Within DFT-r2SCAN, Hf5Ti3Cr6 [Pm] is found to have a mean distance from the Cr site to its 14 nearest neighbours of 2.939 Å.